{"formula": "V11Ru", "sg": "Immm", "xc": "DFT (r2SCAN)", "bare conduction-electron plasma energy Ep [eV]": 5.97, "minimum principal-axis bare plasma energy ħω_p,min [eV]": 5.23, "lowest-energy plasmon [eV]": 10.60, "total solar absorptance of an opaque surface [%]": 36, "visible light transmittance of a 10 nm film [%]": 16, "energy width ΔE of the hyperbolic window [eV]": 0.00}
{"formula": "Y4AuAsTe2", "sg": "P2/m", "xc": "r²SCAN+rVV10", "bare conduction-electron plasma energy Ep [eV]": 2.61, "minimum principal-axis bare plasma energy ħω_p,min [eV]": 2.51, "lowest-energy plasmon [eV]": 14.99, "total solar absorptance of an opaque surface [%]": 60, "visible light transmittance of a 10 nm film [%]": 57, "energy width ΔE of the hyperbolic window [eV]": 0.00}
{"formula": "Sr2NiZn2", "sg": "C2/m", "xc": "DFT (r2SCAN)", "bare conduction-electron plasma energy Ep [eV]": 3.26, "minimum principal-axis bare plasma energy ħω_p,min [eV]": 2.66, "lowest-energy plasmon [eV]": 10.41, "Q_LSP (−ε′/ε″) at 633 nm": 0.51, "total solar absorptance of an opaque surface [%]": 35, "visible light transmittance of a 10 nm film [%]": 34}
{"formula": "Sr3PdCu", "sg": "P21/m", "xc": "DFT (r2SCAN)", "bare conduction-electron plasma energy Ep [eV]": 3.17, "minimum principal-axis bare plasma energy ħω_p,min [eV]": 2.81, "lowest-energy plasmon [eV]": 6.83, "Q_LSP (−ε′/ε″) at 633 nm": 0.53, "total solar absorptance of an opaque surface [%]": 45, "visible light transmittance of a 10 nm film [%]": 46}
{"formula": "SrMgZn2Ga", "sg": "Imm2", "xc": "DFT (r2SCAN)", "bare conduction-electron plasma energy Ep [eV]": 5.56, "minimum principal-axis bare plasma energy ħω_p,min [eV]": 5.10, "lowest-energy plasmon [eV]": 11.60, "Q_LSP (−ε′/ε″) at 633 nm": 0.23, "total solar absorptance of an opaque surface [%]": 36, "visible light transmittance of a 10 nm film [%]": 26}
{"formula": "Ti4Sb3", "sg": "I-43d", "xc": "DFT (r2SCAN)", "bare conduction-electron plasma energy Ep [eV]": 2.38, "lowest-energy plasmon [eV]": 17.54, "total solar absorptance of an opaque surface [%]": 48, "visible light transmittance of a 10 nm film [%]": 34, "mean imaginary dielectric constant ε₂ due to interband transitions at wavelengths of 800 to 2500 nm": 35}
{"formula": "Co2RhTe6", "sg": "C2/m", "xc": "DFT (r2SCAN)", "bare conduction-electron plasma energy Ep [eV]": 2.26, "minimum principal-axis bare plasma energy ħω_p,min [eV]": 1.03, "lowest-energy plasmon [eV]": 18.73, "total solar absorptance of an opaque surface [%]": 47, "visible light transmittance of a 10 nm film [%]": 19, "energy width ΔE of the hyperbolic window [eV]": 0.01}
{"formula": "Nb14WRh", "sg": "Cmmm", "xc": "DFT (r2SCAN)", "bare conduction-electron plasma energy Ep [eV]": 6.02, "minimum principal-axis bare plasma energy ħω_p,min [eV]": 5.16, "lowest-energy plasmon [eV]": 10.98, "Q_LSP (−ε′/ε″) at 633 nm": 0.30, "total solar absorptance of an opaque surface [%]": 30, "visible light transmittance of a 10 nm film [%]": 18}
{"formula": "La2Cu7Zn3", "sg": "P2/m", "xc": "DFT (r2SCAN)", "bare conduction-electron plasma energy Ep [eV]": 4.57, "minimum principal-axis bare plasma energy ħω_p,min [eV]": 3.71, "lowest-energy plasmon [eV]": 12.17, "Q_LSP (−ε′/ε″) at 633 nm": 1.4, "total solar absorptance of an opaque surface [%]": 30, "visible light transmittance of a 10 nm film [%]": 43}
{"formula": "CaY2Cu4Ga2", "sg": "C2/m", "xc": "DFT (r2SCAN)", "bare conduction-electron plasma energy Ep [eV]": 3.64, "minimum principal-axis bare plasma energy ħω_p,min [eV]": 2.58, "lowest-energy plasmon [eV]": 12.83, "Q_LSP (−ε′/ε″) at 633 nm": 0.69, "total solar absorptance of an opaque surface [%]": 36, "visible light transmittance of a 10 nm film [%]": 35}
{"formula": "Nb2Rh5Ga", "sg": "Pbam", "xc": "DFT (r2SCAN)", "bare conduction-electron plasma energy Ep [eV]": 1.79, "minimum principal-axis bare plasma energy ħω_p,min [eV]": 1.55, "lowest-energy plasmon [eV]": 23.30, "total solar absorptance of an opaque surface [%]": 40, "visible light transmittance of a 10 nm film [%]": 10, "energy width ΔE of the hyperbolic window [eV]": 0.00}
{"formula": "HfTa2N4", "sg": "Cmcm", "xc": "DFT (r2SCAN)", "bare conduction-electron plasma energy Ep [eV]": 3.46, "minimum principal-axis bare plasma energy ħω_p,min [eV]": 2.63, "total solar absorptance of an opaque surface [%]": 58, "visible light transmittance of a 10 nm film [%]": 55, "mean imaginary dielectric constant ε₂ due to interband transitions at wavelengths of 800 to 2500 nm": 15}